[PBEsol] monoclinic ScAlB₂N₄ (space group Pm): mean high-frequency relative permittivity = 6.147, n_∞ (orientational average) = 2.479
[r2SCAN+U] NaPu(PO4)2 (space group C2/m): O 2p orbital occupancy per atom = 4.9, barycentre of the filled part of the O 2p band referenced to the valence band edge E_v = -2.93 eV